Simulation summary

crystal  space group  functional  calculated E$_g$ [eV]
K$_2$CeY$_2$Zr$_2$O$_{10}$  I4/mmm  hybrid DFT (HSE06)  3.6